| Compound | Space group | Method | Result |
|---|---|---|---|
| tetragonal CdSnO2 | P4/nmm | PBEsol | unit cell volume (8 atoms) 156.6 Å³ |
| rhombohedral ordered Mg0.25Cd0.75S0.25Se0.75 | R3m | SevenNet-l3i5 (machine-learned potential) | unit cell volume (hexagonal axes, 24 atoms) 678.1 Å³ |
| rhombohedral Mg3BeSTe3 | R3m | PBEsol | unit cell volume (hexagonal axes, Z = 3) 657.4 Å³ |
| trigonal Ga2TeSe | P3m1 | LDA | unit cell volume 208.3 Å³; number of formula units Z 2 |
| 87R-carborundum | R3m | PBEsol | unit cell volume (hexagonal axes, Z = 87) 1798 Å³; volume per atom 10.33 Å³ |
| trigonal Pt2CuAl | P3m1 | PBE | unit cell volume 58.08 Å³; number of formula units Z 1 |
| monoclinic Y2Co3Si5 | C2/c | r2SCAN | unit cell volume (40 atoms) 585.2 Å³ |
| rhombohedral Ti3CuAg2Al9 | R3 | r2SCAN | unit cell volume (hexagonal axes, Z = 3) 787.2 Å³ |